DFT results

Crystal, Space group, System, Theory, Remark, Surface energy [J/m2]
W5Pt3, Cmmm, (311) surface, DFT (r2SCAN), -, 3.10
Zr7Pd3, P63mc, (11-20) surface, DFT (r2SCAN), -, 1.64
Ca3Lu2Ge3O12(100) surface, Ia-3d, -, DFT (r2SCAN), may be polar, 1.54
T2-Ta5SiB2(213) surface, -, -, DFT (r2SCAN), -, 3.19
Sm2GeSi, Amm2, (111) surface, DFT (r2SCAN), -, 1.04
CaY4ReIr2AlH24(10-14) surface, R3m, -, DFT (r2SCAN), may be polar, 0.91
Cs3P7(120) surface, P4_1, -, DFT (r2SCAN), perhaps lowered by a distortion, 0.17
Pt2CuIn(111) surface, P4/mmm, "outermost layer Pt2CuIn, subsurface Pt2CuIn", DFT (r2SCAN), -, 1.34